1. LaPd$_{2}$Au$_{4}$ in I4/mmm, no. 139: r²SCAN mean Bader basin volume (La) 19.9 Å³, mean Bader basin volume (Pd) 16.7 Å³, mean Bader basin volume (Au) 20.2 Å³
2. Ba$_{3}$SrTi$_{4}$O$_{12}$ in I4mm, no. 107: r²SCAN mean Bader basin volume (Ba) 20.3 Å³, mean Bader basin volume (Sr) 16.0 Å³, mean Bader basin volume (Ti) 7.0 Å³, mean Bader basin volume (O) 12.5 Å³
3. η-carbide W$_{3}$Mn$_{3}$C: r²SCAN mean Bader basin volume (W) 15.2 Å³, mean Bader basin volume (Mn) 11.4 Å³, mean Bader basin volume (C) 9.3 Å³
4. Ti$_{6}$C$_{4}$Bi in Cmcm, no. 63: r²SCAN mean Bader basin volume (Ti) 9.5 Å³, mean Bader basin volume (C) 13.8 Å³, mean Bader basin volume (Bi) 27.9 Å³
5. Sn$_{4}$TeS$_{3}$ in Pmn2$_{1}$, no. 31: r²SCAN+rVV10 mean Bader basin volume (Sn) 25.6 Å³, mean Bader basin volume (Te) 37.4 Å³, mean Bader basin volume (S) 28.1 Å³
6. C$_{3}$H$_{6}$N$_{14}$O$_{2}$ in P-1, no. 2: r²SCAN+rVV10 mean Bader basin volume (C) 5.8 Å³, mean Bader basin volume (H) 2.4 Å³, mean Bader basin volume (O) 15.3 Å³, mean Bader basin volume (N) 12.2 Å³
7. Ca$_{3}$B$_{2}$N$_{4}$ in Pnnm, no. 58: r²SCAN mean Bader basin volume (Ca) 12.6 Å³, mean Bader basin volume (B) 3.5 Å³, mean Bader basin volume (N) 21.1 Å³
8. Zr$_{4}$CoAl in P4/mcc, no. 124: r²SCAN mean Bader basin volume (Zr) 19.1 Å³, mean Bader basin volume (Co) 19.6 Å³, mean Bader basin volume (Al) 22.7 Å³
9. Sr$_{4}$IrIn in C2/c, no. 15: r²SCAN mean Bader basin volume (Sr) 25.3 Å³, mean Bader basin volume (Ir) 38.1 Å³, mean Bader basin volume (In) 71.7 Å³
10. SrAgGaSn$_{2}$ in I-4m2, no. 119: r²SCAN mean Bader basin volume (Sr) 21.6 Å³, mean Bader basin volume (Ag) 24.9 Å³, mean Bader basin volume (Ga) 23.0 Å³, mean Bader basin volume (Sn) 30.7 Å³
11. SrAu3Al3 in Pmmn: r²SCAN mean Bader basin volume (Sr) 18.0 Å³, mean Bader basin volume (Au) 31.0 Å³, mean Bader basin volume (Al) 9.0 Å³
12. CdGa$_{2}$Br$_{2}$Cl$_{2}$ in C2/m, no. 12: r²SCAN+rVV10 mean Bader basin volume (Cd) 16.5 Å³, mean Bader basin volume (Ga) 22.9 Å³, mean Bader basin volume (Br) 35.1 Å³, mean Bader basin volume (Cl) 28.8 Å³